{"formula": "gamma′-PdFe₃N", "xc": "r²SCAN+rVV10", "unit cell volume (5 atoms) [Å³]": 56.35}
{"formula": "Cr₂BS₄", "sg": "Fd3̄m", "xc": "PBE", "unit cell volume [Å³]": 820.4, "number of atoms in the cell": 56}